crystal; symmetry; method; result
intermetallic Pd8AlSn2; Immm; r2SCAN meta-GGA; "bare plasma frequency ω_pl 5.02 eV; root-mean-square Fermi velocity 7.26 ×10⁵ m/s; resistivity–mean free path product (ρλ) 14.7 ×10⁻¹⁶ Ω m²; minimum plasma energy ħω_p 4.63 eV; maximum plasma energy ħω_p 5.55 eV; resistivity × MFP along the best axis 12.0 ×10⁻¹⁶ Ω m²"
intermetallic YPd5Al7; Imm2; r2SCAN meta-GGA; "bare plasma frequency ω_pl 3.10 eV; root-mean-square Fermi velocity 4.34 ×10⁵ m/s; resistivity–mean free path product (ρλ) 25.0 ×10⁻¹⁶ Ω m²; minimum plasma energy ħω_p 2.37 eV; maximum plasma energy ħω_p 3.99 eV; resistivity × MFP along the best axis 17.5 ×10⁻¹⁶ Ω m²"
orthorhombic perovskite calcium iridate; -; r2SCAN meta-GGA; "bare plasma frequency ω_pl 1.93 eV; root-mean-square Fermi velocity 2.24 ×10⁵ m/s; resistivity–mean free path product (ρλ) 32.5 ×10⁻¹⁶ Ω m²; minimum plasma energy ħω_p 1.67 eV; maximum plasma energy ħω_p 2.13 eV; resistivity × MFP along the best axis 26.9 ×10⁻¹⁶ Ω m²"
lanthanum manganese arsenide (LaMnAs2); P4/nmm; r2SCAN meta-GGA; "bare plasma frequency ω_pl 3.36 eV; root-mean-square Fermi velocity 5.26 ×10⁵ m/s; resistivity–mean free path product (ρλ) 27.5 ×10⁻¹⁶ Ω m²; minimum plasma energy ħω_p 0.89 eV; maximum plasma energy ħω_p 4.06 eV; resistivity × MFP along the best axis 19.3 ×10⁻¹⁶ Ω m²"
Sc2Rh5GeB2; P4/mbm; r2SCAN meta-GGA; "bare plasma frequency ω_pl 2.93 eV; root-mean-square Fermi velocity 4.77 ×10⁵ m/s; resistivity–mean free path product (ρλ) 28.4 ×10⁻¹⁶ Ω m²; minimum plasma energy ħω_p 1.55 eV; maximum plasma energy ħω_p 4.57 eV; resistivity × MFP along the best axis 11.9 ×10⁻¹⁶ Ω m²"
intermetallic La2PtAg; P2_1/m; r2SCAN meta-GGA; "bare plasma frequency ω_pl 3.71 eV; root-mean-square Fermi velocity 4.10 ×10⁵ m/s; resistivity–mean free path product (ρλ) 15.8 ×10⁻¹⁶ Ω m²; minimum plasma energy ħω_p 2.96 eV; maximum plasma energy ħω_p 4.29 eV; resistivity × MFP along the best axis 12.0 ×10⁻¹⁶ Ω m²"
intermetallic YCoZn; Amm2; r2SCAN meta-GGA; "bare plasma frequency ω_pl 2.45 eV; root-mean-square Fermi velocity 2.49 ×10⁵ m/s; resistivity–mean free path product (ρλ) 22.9 ×10⁻¹⁶ Ω m²; minimum plasma energy ħω_p 2.13 eV; maximum plasma energy ħω_p 2.85 eV; resistivity × MFP along the best axis 17.7 ×10⁻¹⁶ Ω m²"
rhodium niobium selenide (RhNb3Se6); P6_322; r2SCAN meta-GGA; "bare plasma frequency ω_pl 1.36 eV; root-mean-square Fermi velocity 1.86 ×10⁵ m/s; resistivity–mean free path product (ρλ) 55.3 ×10⁻¹⁶ Ω m²; minimum plasma energy ħω_p 1.18 eV; maximum plasma energy ħω_p 1.67 eV; resistivity × MFP along the best axis 41.9 ×10⁻¹⁶ Ω m²"
intermetallic W2Ga5; P4/mbm; r2SCAN meta-GGA; "bare plasma frequency ω_pl 3.33 eV; root-mean-square Fermi velocity 4.04 ×10⁵ m/s; resistivity–mean free path product (ρλ) 19.8 ×10⁻¹⁶ Ω m²; minimum plasma energy ħω_p 3.08 eV; maximum plasma energy ħω_p 3.77 eV; resistivity × MFP along the best axis 17.6 ×10⁻¹⁶ Ω m²"
intermetallic SrPt3In3; P6_3/m; r2SCAN meta-GGA; "bare plasma frequency ω_pl 3.12 eV; root-mean-square Fermi velocity 5.70 ×10⁵ m/s; resistivity–mean free path product (ρλ) 32.5 ×10⁻¹⁶ Ω m²; minimum plasma energy ħω_p 2.04 eV; maximum plasma energy ħω_p 4.57 eV; resistivity × MFP along the best axis 16.5 ×10⁻¹⁶ Ω m²"
Nb2Sc4Si3C3; C2/c; r2SCAN meta-GGA; "bare plasma frequency ω_pl 2.65 eV; root-mean-square Fermi velocity 3.24 ×10⁵ m/s; resistivity–mean free path product (ρλ) 23.9 ×10⁻¹⁶ Ω m²; minimum plasma energy ħω_p 1.55 eV; maximum plasma energy ħω_p 3.27 eV; resistivity × MFP along the best axis 16.4 ×10⁻¹⁶ Ω m²"
filled skutterudite Ru4CaAs12; -; r2SCAN meta-GGA; "bare plasma frequency ω_pl 1.60 eV; root-mean-square Fermi velocity 2.66 ×10⁵ m/s; resistivity–mean free path product (ρλ) 59.9 ×10⁻¹⁶ Ω m²"